Computed values

Within DFT-PBE, Zr2Rh3Sn3 intermetallic (space group P63/mcm) is found to have a mean atomic volume of 20 A^3/atom.

the titanium telluride Ti5Te4 (space group I4/m) was studied in DFT-PBE, where its calculated bandgap equals 0.0 eV.

Within DFT-r2SCAN, the (001) facet of GdScO3 (gadolinium scandium oxide) (space group Pnma) (8.2 Å film) (remark: doubtful: it includes the strain energy of another functional's geometry) is found to have a surface energy of 1.5 J/m².

Within DFT-r2SCAN, YRhSi3 (space group I4mm) (no spin) is found to have a formation energy from the elements of -0.8 eV atom⁻¹.